First-principles data

| Formula | Space group | Theory | Result |
|---|---|---|---|
| tetragonal K4Li2TiGe4O13 | P4nc, tetragonal | DFT-r2SCAN | modulus of rigidity 31.2 GPa; modulus of elasticity 77.7 GPa; Poisson ratio 0.24; crystal density 3.43 g/cc; bulk modulus 50.5 GPa; AU 0.07 |
| monoclinic Ag2SbXeF11 | C2/c, monoclinic | r2SCAN+rVV10 | modulus of rigidity 13 GPa; modulus of elasticity 33 GPa |